Simulation summary

formula  symmetry  method  result
Rb4ZnP2  R-3m  BEEF-vdW  cell volume (hexagonal axes, Z = 3) 847.9 Å³
Sn2STe  No. 31  LDA  cell volume 211.4 Å³; number of atoms in the cell 8
PbCd3Se2Te2  No. 38  LDA  cell volume 490.6 Å³; number of atoms in the cell 16
HfWO4  No. 12  r²SCAN  cell volume 321.2 Å³; number of formula units Z 4; volume per atom 13.38 Å³
KRbMg2Bi2  P4mm  r²SCAN  cell volume 209.6 Å³; number of atoms in the cell 6; volume per atom 34.94 Å³
LaCoSiP  No. 129  HSE06  cell volume 150.9 Å³; number of atoms in the cell 8
Nb5Si3  P63/mcm  PBEsol  cell volume (16 atoms) 255.0 Å³
Cu2GaAlTe4  No. 82  PBE  cell volume 450.4 Å³; number of atoms in the cell 16
HgZnSeTe  No. 160  PBEsol+D3(BJ)  cell volume (hexagonal axes, 12 atoms) 329.2 Å³
Pd4GeSi  No. 12  optB86b-vdW  cell volume 191.3 Å³; number of formula units Z 2; volume per atom 15.94 Å³
Hf5TaSiC3  No. 156  r²SCAN  cell volume 159.2 Å³; number of atoms in the cell 10
CsCuS  No. 63  r²SCAN  cell volume 405.4 Å³; number of formula units Z 4